DFT results

With LDA, we obtain for the potassium lanthanum hafnium oxide KLaHf$_2$O$_6$ (P4/mmm) a volume of the unit cell of 132.7 Å³ and a number of formula units Z of 1.